Calculated properties

Within r2SCAN+rVV10, Ba5BiAs2 in I4/mcm is found to have an energy above hull of 0.0 meV/atom, a cohesive energy of 3.73 eV/atom, a states at Fermi level of 0.05 per eV per atom, an unenhanced Sommerfeld coefficient of 0.88 mJ/(mol K²), a density of 5.49 g/cm³ and a formation energy with spin-orbit coupling of -1.254 eV/atom.
Within r2SCAN meta-GGA, Au6ZnGa in P-1, #2 is found to have an energy above hull of 72 meV/atom, a cohesive energy of 3.17 eV/atom, a states at Fermi level of 0.27 per eV per atom, an unenhanced Sommerfeld coefficient of 5.04 mJ/(mol K²), a density of 15.32 g/cm³ and a formation energy with spin-orbit coupling of -0.064 eV/atom.
Within r2SCAN meta-GGA, CuAuZn2 in P4/mmm is found to have an energy above hull of 16 meV/atom, a cohesive energy of 2.72 eV/atom, a states at Fermi level of 0.25 per eV per atom, an unenhanced Sommerfeld coefficient of 2.32 mJ/(mol K²), a density of 11.5 g/cm³ and a formation energy with spin-orbit coupling of -0.166 eV/atom.
Sr2MnO3S in P4/nmm, #129 was studied in r2SCAN meta-GGA, where its energy above hull equals 121 meV/atom, its cohesive energy equals 5.08 eV/atom, its states at Fermi level equals 0.14 per eV per atom, its unenhanced Sommerfeld coefficient equals 2.31 mJ/(mol K²) and its density equals 4.92 g/cm³.
Ni8In2Bi in P4/mmm, #123 was studied in r2SCAN meta-GGA, where its energy above hull equals 123 meV/atom, its cohesive energy equals 3.99 eV/atom, its states at Fermi level equals 0.63 per eV per atom, its unenhanced Sommerfeld coefficient equals 16.4 mJ/(mol K²), its density equals 9.95 g/cm³ and its formation energy with spin-orbit coupling equals 0.052 eV/atom.
BaAg3In3 in Pmmn, #59 was studied in r2SCAN meta-GGA, where its energy above hull equals 26 meV/atom, its cohesive energy equals 2.86 eV/atom, its states at Fermi level equals 0.36 per eV per atom, its unenhanced Sommerfeld coefficient equals 5.88 mJ/(mol K²) and its density equals 7.75 g/cm³.
Sc6CO2N3 in C2/m, #12 was studied in r2SCAN meta-GGA, where its energy above hull equals 0.0 meV/atom, its cohesive energy equals 6.72 eV/atom, its states at Fermi level equals 0.14 per eV per atom, its unenhanced Sommerfeld coefficient equals 4.0 mJ/(mol K²) and its density equals 4.30 g/cm³.
Within r2SCAN+U+rVV10, KPbCo2Br8 in R-3, #148 is found to have an energy above hull of 110 meV/atom, a states at Fermi level of 0.61 per eV per atom, an unenhanced Sommerfeld coefficient of 17.4 mJ/(mol K²), a density of 4.44 g/cm³ and a formation energy with spin-orbit coupling of -0.816 eV/atom.